{"formula": "tetragonal VPdAl₂", "sg": "P4/mmm", "xc": "LDA", "conventional cell volume (4 atoms) [Å³]": 54.62, "volume per atom [Å³]": 13.65}
{"formula": "Pd4Se7S", "sg": "P3m1", "xc": "r²SCAN+D3(BJ)", "unit cell volume [Å³]": 233.1, "number of atoms in the cell": 12}